Calculated properties

BaHg2Si2Se7 (space group Pc) by PET-MAD-S 1.6 (machine-learned potential) => volume of the unit cell 736.6 Å³, number of formula units Z 2, volume per atom 30.69 Å³
TiW2CuCo8 (space group P3m1) by GGA-PBEsol => volume of the conventional unit cell 136.9 Å³, number of atoms in the cell 12, volume per atom 11.41 Å³
C4H9AsO4S (space group Pc) by SevenNet-l3i5+D3(BJ) (machine-learned potential) (remark: doubtful: it relaxed to a cell whose proportions differ from the given one's by over 8%) => volume of the conventional unit cell (38 atoms) 412.4 Å³, volume per atom 10.85 Å³
Ca4GdO(BO3)3 (space group Cm) by r2SCAN meta-GGA => volume of the unit cell 450.0 Å³, number of formula units Z 2
YRu2GeSi (space group Fmm2) by r2SCAN+SOC => conventional cell volume (20 atoms) 341.2 Å³
C4N6 (space group Cmce) by r2SCAN+rVV10 => conventional cell volume (40 atoms) 532.8 Å³
Sc3Pd2Zn3Ga (space group P-6) by r2SCAN meta-GGA => cell volume (9 atoms) 154.4 Å³, volume per atom 17.15 Å³
Ti8ZnPt3 (space group C2/m) by GGA-PBEsol => unit-cell volume 372.4 Å³, number of formula units Z 2
Zn3In2S6 (space group P3m1) by r2SCAN+rVV10 => unit cell volume 232.6 Å³, number of formula units Z 1
Cu3TaSe3S (space group R3m) by HSE06 hybrid DFT => cell volume V (hexagonal axes, Z = 3) 557.3 Å³
CsV2Cl6 (space group C2/m) by r2SCAN+U+rVV10 => unit cell volume 535.5 Å³, number of formula units Z 2
Pd2ZnSi (space group Fm-3m) by r2SCAN meta-GGA => cell volume (Z = 4) 220.3 Å³
TlCa2Pb2Te5 (space group I4/mmm) by r2SCAN meta-GGA => cell volume V (Z = 2) 675.6 Å³, volume per atom 33.78 Å³
Rb2NaHgF6 (space group I4/mmm) by r2SCAN meta-GGA => volume of the unit cell (20 atoms) 338.2 Å³, volume per atom 16.91 Å³
ZrTi3N2S2 (space group P3m1) by GGA-PBEsol => unit-cell volume 99.82 Å³, number of atoms in the cell 8
BaSO4 (space group P-43m) by r2SCAN meta-GGA => conventional cell volume (Z = 1) 100.5 Å³, volume per atom 16.75 Å³
Mg3ZrHf2O9 (space group P4/mmm) by GGA-PBEsol => volume of the conventional unit cell 200.2 Å³, number of atoms in the cell 15, volume per atom 13.35 Å³
NdAlH6 (space group R-3m) by PET-OMat-S (machine-learned potential) => cell volume V (hexagonal axes) 222.5 Å³, number of atoms in the cell 24
Hg2PCl2 (space group C2/m) by GGA-PBEsol => volume of the conventional unit cell 467.5 Å³, number of formula units Z 4
ReSeTe (space group P63mc) by PBE+D3(BJ) => volume of the unit cell 127.0 Å³, number of atoms in the cell 6
SrSnHf2O6 (space group R3) by MACE-MPA-0 (machine-learned potential) => volume of the conventional unit cell (hexagonal axes) 480.0 Å³, number of atoms in the cell 30, volume per atom 16.00 Å³
HfMnCu3Zn (space group R3m) by GGA-PBEsol (remark: not the ground state) => unit cell volume (hexagonal axes) 242.9 Å³, number of atoms in the cell 18, volume per atom 13.50 Å³
CuTiSbS4 (space group Pnma) by r2SCAN+rVV10 => volume of the unit cell (28 atoms) 570.4 Å³, volume per atom 20.37 Å³
Zr2S2SeTe (space group P3m1) by HSE06+D3(BJ) => volume of the conventional unit cell 141.4 Å³, number of formula units Z 1